Computed values

Q: What does LDA give for Na2HgSe2 in I4/mmm?
A: The cell volume (Z = 2) is 273.9 Å³ and the volume per atom is 27.39 Å³.

Q: What does r²SCAN give for GeO2 in Pbca, No. 61?
A: The unit cell volume (Z = 8) is 233.3 Å³.

Task: estimate the GFN1-xTB (tight binding) result for Ga5AlP5As in Cm, No. 8.
Answer: conventional cell volume 567.5 Å³, number of atoms in the cell 24 and volume per atom 23.64 Å³

Q: What does r2SCAN+U give for Mn2MoO6 in P2/c, No. 13?
A: The unit cell volume is 822.2 Å³, the number of atoms in the cell is 72 and the volume per atom is 11.42 Å³.